First-principles data

Nd3TaO7 (space group C2221) | PBEsol | volume of the unit cell 636.2 Å³ | number of atoms in the cell 44
KUVCl6 (space group P-31c) | r2SCAN+U+rVV10 | volume of the unit cell 528.5 Å³ | number of formula units Z 2 | volume per atom 29.36 Å³
In2Ga2NSb3 (space group P3m1) | LDA | volume of the unit cell 206.2 Å³ | number of formula units Z 1 | volume per atom 25.77 Å³
GST124 (space group R3m) | LDA | volume of the unit cell (hexagonal axes, Z = 3) 625.0 Å³ | volume per atom 29.76 Å³
CsTl4F5 (space group Cmcm) | r²SCAN | volume of the unit cell (Z = 4) 934.8 Å³
KRb3F2Cl2 (space group Pm) | PBE+D3(BJ) | volume of the unit cell 247.8 Å³ | number of formula units Z 1
B1 lutetium monosulfide | PBEsol | volume of the unit cell 149.5 Å³ | number of formula units Z 4 | volume per atom 18.68 Å³
Rb2KIrO6 (space group Fm-3m) | SevenNet-0 (machine-learned potential) | volume of the unit cell (40 atoms) 731.5 Å³